Calculated properties

According to DFT-r2SCAN, Zr8Sb (space group I4/mmm) has a total DOS at the Fermi energy calculated with SOC of 0.96 per eV per atom.

According to DFT-r2SCAN, BaCuRuO₅ (space group P-1, No. 2) has a m(Cu) of -0.46 μB.

According to r2SCAN shifted to the HSE06 gap, CuZnO(AsO₄) (space group Pnnm, No. 58) has an a-axis refractive index at 589 nm of 3.23, a refractive index n along [010] at λ = 589 nm of 2.25 and a real part of the refractive index for E ∥ c at 589 nm of 2.70.

According to r2SCAN+rVV10 with HSE06 band edges, F on Se's site in AgCdInSe3 (space group Cm) (site 2a at 0.5 0 0.25, in the growth that favours it most) has a ΔE_f(q = +1) with the Fermi energy at the VBM of 0.71 eV, a ΔE_f(q = 0) with the Fermi energy at the VBM of 1.44 eV and a ΔE_f(q = -1) with the Fermi energy at the VBM of 2.59 eV.

At the r2SCAN shifted to the HSE06 gap level, Na₂ZnSbH (space group P2₁/m, No. 11) shows a long-wavelength limit of the optical refractive index n_∞ of 2.73, a high-frequency dielectric constant of 7.44, a 589 nm refractive index of 3.50, a birefringence Δn at long wavelengths of 0.541, a birefringence at 589 nm of 1.139 and a lowest photon energy with direct absorption coefficient α_dir ≥ 1 μm⁻¹ of 2.29 eV.

At the r2SCAN+rVV10 level, the (110) facet of TiMoCo₂Si₂ (space group I-42d, No. 122) (without spin polarization) shows a surface energy γ of 3.08 J m-2.

According to DFT-r2SCAN, Fe₃Al₂Ge (space group P6₃/mmc, No. 194) has an electron occupation of the 4p subshell per germanium atom of 3.0 and an E_F-referenced center of mass of the occupied Ge 4p partial DOS of -4.59 eV.

According to DFT-r2SCAN, Li2CdSnS4 (space group Pmn21) has an electron occupation of the 4d subshell per cadmium atom of 10, a band center ε_4d − E_VBM of occupied Cd states of -7.23 eV, an electron occupation of the 5s subshell per tin atom of 1.1, a band center ε_5s − E_VBM of occupied Sn states of -7.78 eV, an electron occupation of the 5p subshell per tin atom of 2.0 and an electron occupation of the 3p subshell per sulfur atom of 5.0.

According to vdW-DF-cx, Ti₂NiB₂ (space group P4/mbm, No. 127) (remark: doubtful: it includes the strain energy of another functional's geometry) has a formation enthalpy of -0.82 eV atom⁻¹.

At the r2SCAN+rVV10 level, N₃S₄O₂F (space group P2₁/c, No. 14) shows a ⟨q_Bader⟩(N) of -1.52 e, a ⟨q_Bader⟩(S) of 2.00 e, a ⟨q_Bader⟩(O) of -1.36 e and a ⟨q_Bader⟩(F) of -0.73 e.

According to DFT-r2SCAN, YNbO2(TeO3)2 (space group Cmce) has a d_NN(Nb–O) of 1.80 Å, a d_NN(Te–O) of 1.86 Å and a d_NN(Y–O) of 2.32 Å.

According to DFT-r2SCAN, an O–O defect pair (O_F–O_F) in alpha-calcium difluoride has a metastable (0/−1) level relative to the valence band maximum of 4.07 eV and a metastable (−1/−2) level relative to the valence band maximum of 4.22 eV.

At the r2SCAN+rVV10 with HSE06 band edges level, Li on Mg's site in Mg3HgSe4 (space group P-43m) (in the growth that favours it most) shows a formation energy for E_F in the middle of the band gap of 0.49 eV.

At the DFT-HSE06 level, TlBi2MnO6 (space group P1) shows a calculated energy band gap of 2.30 eV.

At the r2SCAN+rVV10 level, Ca₂Ag₂US₆ (space group C2/m, No. 12) shows a DOS effective mass m_d* of the conduction band of 22 m_e, an electron effective density of states (Nc) at 300 K of 2.6e+21 cm⁻³, an E_CB2 − E_CB1 of 0.30 eV, a hole effective mass of 0.86 m_e, a valence band DOS mass of 1.2 m_e and an effective valence band density of states (300 K) of 3.4e+19 cm⁻³.

According to r2SCAN with spin–orbit coupling, electrons in Na3MoO3F3 (space group R3) has a thermopower S with 1e+18 carriers/cm³ at 300 K of -643 μV K⁻¹, a thermopower S with 1e+19 carriers/cm³ at 300 K of -445 μV K⁻¹, a thermopower S with 1e+20 carriers/cm³ at 300 K of -252 μV K⁻¹ and a thermopower S with 1e+21 carriers/cm³ at 300 K of -88 μV K⁻¹.

At the r2SCAN+U level, MoF3 (space group Pm-3m) shows a single-crystal elastic constant C11 of 276 GPa, a single-crystal elastic constant C12 of 15.0 GPa and a single-crystal elastic constant C44 of 10.2 GPa.

According to MACE-MPA-0 (machine-learned potential), CaPd₄O₈ (space group R-3m, No. 166) has a volume per atom of 14.3 A^3/atom.

According to DFT-r2SCAN, CoRuAlGe (space group F-43m, No. 216) has a reflectivity for light of wavelength 450 nm of 49 %, a reflectivity for light of wavelength 550 nm of 47 %, a reflectivity for light of wavelength 633 nm of 48 % and a reflectivity for light of wavelength 650 nm of 49 %.

At the DFT-r2SCAN level, Ca3In2As4 (space group C2/m) (remark: doubtful) shows a directionally averaged hole effective mass (harmonic mean) of 0.289 m_e.

At the DFT-r2SCAN level, a random alloy of Ir0.492Pt0.508 (space group Fm-3m) shows a volume per atom of 14.8 A^3/atom.

According to DFT-r2SCAN, Ho₂Ti₃Si₄ (space group P4₁2₁2, No. 92) has a Ho site magnetic moment without 4f moments of 0.04 μB.

At the r2SCAN+rVV10 shifted to the HSE06 gap level, C₁₁H₂₀AuClN₂ (space group C2/c, No. 15) shows a lowest photon energy with direct absorption coefficient α_dir ≥ 1 μm⁻¹ of 5.37 eV, a calculated blueshift of the absorption onset from the bandgap of 0.07 eV, a lowest photon energy with direct absorption coefficient α_dir ≥ 10 μm⁻¹ of 5.37 eV, an α_direct at λ = 589 nm of 0.00 per μm and an ideal solar cell efficiency η (thickness L = 0.5 μm, direct absorption) of 0.0 %.

According to r2SCAN+rVV10, Sr₂PbI₆ (space group C2/m, No. 12) has a hole effective mass along [010] of 1.2 m_e, an out-of-plane hole effective mass (⊥ ab) of 1.4 m_e and an a-axis hole effective mass of 2.7 m_e.